We ran DFT-r2SCAN on hexagonal MnP (P6₃/mmc) and found that its total magnetic moment is 0.00 μB per formula unit.

We ran DFT-PBEsol on cubic MnIrCoGe (F4̄3m) and found that its total magnetic moment is 5.0 μB per formula unit.

We ran r2SCAN+rVV10 on RhSCl (R3m) and found that its total magnetic moment is 0.00 μB per formula unit.

We ran DFT-PBE on cubic Cr₃Ru₃B (Fd3̄m) and found that its total magnetic moment is 0.00 μB per formula unit.

We ran r2SCAN+rVV10 on cubic LiTiCoSn (F4̄3m) and found that its total magnetic moment is 0.00 μB per formula unit.

When half-Heusler NbCoSn is calculated with DFT-r2SCAN, the total magnetic moment is 0.00 μB per formula unit.

When monoclinic HfSiO₄ (P2₁/c) is calculated with DFT-r2SCAN, the total magnetic moment is 0.00 μB per formula unit.

We ran MGGAC on rhombohedral PuPt₅ (R3m) and found that its total magnetic moment is 0.00 μB per formula unit.

We ran DFT-r2SCAN on orthorhombic YSiF (Cmcm) and found that its total magnetic moment is 0.00 μB per formula unit.

When tetragonal CdV₂O₄ (I4₁/a) is calculated with r2SCAN+U, the total magnetic moment is 0.00 μB per formula unit.

We ran DFT-PBEsol on orthorhombic Zn₂MnGe₂ (Imm2) (remark: another spin order may be lower) and found that its total magnetic moment is 2.92 μB per formula unit.

We ran r2SCANh on trigonal Hf₂AsON (P3m1) and found that its total magnetic moment is 0.00 μB per formula unit.

When orthorhombic NaCu₂TaS₄ (Ama2) is calculated with DFT-PBE, the total magnetic moment is 0.00 μB per formula unit.

We ran DFT-r2SCAN on tetragonal Mg₃ZnO₄ (I4/mmm) and found that its total magnetic moment is 0.00 μB per formula unit.

When cubic Sr₂CrReO₆ (Fm3̄m) is calculated with DFT-PBE (remark: doubtful), the total magnetic moment is 1.0 μB per formula unit.

When Pb2U3S8 (C2/m) is calculated with r2SCAN+rVV10, the total magnetic moment is 6.00 μB per formula unit.

We ran r2SCAN+U on orthorhombic perovskite CaCoO₃ and found that its total magnetic moment is 0.00 μB per formula unit.

When rhombohedral Hf₂MoMn₃ (R3̄m) is calculated with DFT-r2SCAN, the total magnetic moment is 3.91 μB per formula unit.

We ran r2SCAN+U on CuFe2PtO4 (R-3m) and found that its total magnetic moment is 0.00 μB per formula unit.

We ran DFT-r2SCAN on orthorhombic Fe₅CoB₂ (Amm2) and found that its total magnetic moment is 14.63 μB per formula unit.

We ran r2SCAN+U on MnTcO3 (Pnma) and found that its total magnetic moment is 0.00 μB per formula unit.

When tetragonal InVO₄ (I4̄) is calculated with r2SCAN+rVV10, the total magnetic moment is 0.00 μB per formula unit.

When rhombohedral PbCo₂(HPO₃)₃ (R3m) is calculated with r2SCAN+U, the total magnetic moment is 0.00 μB per formula unit.

When tetragonal Fr₂CdSnTe₄ (I4̄2m) is calculated with r2SCAN+rVV10, the total magnetic moment is 0.00 μB per formula unit.

When Cs2RuOs(CN)6 (Fm-3m) is calculated with r2SCAN+rVV10, the total magnetic moment is 0.00 μB per formula unit.

When Cs5Ac5Ta6Nb4O35 (P4) is calculated with DFT-r2SCAN, the total magnetic moment is 0.00 μB per formula unit.

When tetragonal Gd₄GeO₄ (I4/m) is calculated with DFT-r2SCAN, the total magnetic moment is 0.00 μB per formula unit.

When monoclinic NOF₃ (Cc) is calculated with r2SCAN+rVV10, the total magnetic moment is 0.00 μB per formula unit.

When orthorhombic MnBC₅O₅Cl₂ (Fdd2) is calculated with r2SCAN+U+rVV10, the total magnetic moment is 0.00 μB per formula unit.

We ran DFT-HSE06 on Cu2MnSiS4 (I-42m) (remark: other calculations of this phase find no net moment) and found that its total magnetic moment is 5.00 μB per formula unit.

When orthorhombic ZrMnAs (Pnma) is calculated with DFT-r2SCAN, the total magnetic moment is 0.00 μB per formula unit.

We ran HSE06+D3 on BiTi6S13Cl (R-3) and found that its total magnetic moment is 0.00 μB per formula unit.